Formula	Space group	Functional	Remark	Result
C10H12N2O8S2	P-1	HSE06+D3	-	volume of the conventional unit cell (34 atoms) 351.2 Å³
BaPbLu4O8	Amm2	PBEsol	-	volume of the conventional unit cell 405.7 Å³; number of formula units Z 2
Mg$_{2}$HfZrPt$_{4}$	#123	LDA	-	volume of the conventional unit cell 132.2 Å³; number of formula units Z 1
Ni6V2Mo2O17	R32	r2SCAN+U+rVV10	-	volume of the conventional unit cell (hexagonal axes) 902.3 Å³; number of atoms in the cell 81; volume per atom 11.14 Å³
Au$_{7}$CdInGa$_{2}$	#5	SevenNet-0 (machine-learned potential)	-	volume of the conventional unit cell (Z = 2) 440.1 Å³; volume per atom 20.00 Å³
MgLu$_{2}$SiO$_{6}$	#148	r2SCAN+rVV10	-	volume of the conventional unit cell (hexagonal axes, 30 atoms) 299.7 Å³
LiRuBi$_{2}$O$_{6}$	#146	r2SCAN	not the ground state	volume of the conventional unit cell (hexagonal axes, Z = 3) 377.2 Å³
Si$_{3}$Ge$_{2}$Sn	#8	rev-vdW-DF2	-	volume of the conventional unit cell 574.9 Å³; number of formula units Z 4
CaLaAuGa	#216	LDA	-	volume of the conventional unit cell (Z = 4) 380.1 Å³
Pb$_{6}$SnS$_{7}$	#148	SevenNet-0 (machine-learned potential)	-	volume of the conventional unit cell (hexagonal axes, Z = 3) 1127 Å³
Sc$_{2}$TiZnN	#123	r2SCAN	-	volume of the conventional unit cell (Z = 1) 78.50 Å³; volume per atom 15.70 Å³
WMoC2	Pmm2	HISS	-	volume of the conventional unit cell (4 atoms) 40.36 Å³; volume per atom 10.09 Å³
V$_{3}$PtN	#221	r2SCAN	-	volume of the conventional unit cell 60.00 Å³; number of formula units Z 1
copper carbodiimide	#194	PET-OMat-S (machine-learned potential)	-	volume of the conventional unit cell 82.74 Å³; number of formula units Z 2
β-manganese pyrovanadate	#12	PBE+U	-	volume of the conventional unit cell (Z = 2) 293.5 Å³
CaCuGe	#187	r2SCAN	-	volume of the conventional unit cell (3 atoms) 58.77 Å³
tribarium silicate	#140	MACE-MPA-0 (machine-learned potential)	-	volume of the conventional unit cell 628.8 Å³; number of formula units Z 4
RuNiSi$_{4}$	#123	PBEsol	-	volume of the conventional unit cell (Z = 1) 83.20 Å³
CsBa$_{4}$Si$_{5}$	#63	r2SCAN+rVV10	-	volume of the conventional unit cell 1426 Å³; number of atoms in the cell 40
zinc germanium phosphide	#21	vdW-DF-cx	-	volume of the conventional unit cell (Z = 2) 158.9 Å³
KInBiH	P3m1	HSE06	-	volume of the conventional unit cell (4 atoms) 119.2 Å³; volume per atom 29.79 Å³
Ga3AlP2As2	Fmm2	vdW-DF2	-	volume of the conventional unit cell 761.6 Å³; number of formula units Z 4
silver	#166	PET-OMat-S (machine-learned potential)	-	volume of the conventional unit cell (hexagonal axes) 160.4 Å³; number of atoms in the cell 9; volume per atom 17.82 Å³
Ba$_{2}$TaNbO$_{6}$	#225	PBEsol	-	volume of the conventional unit cell 540.7 Å³; number of formula units Z 4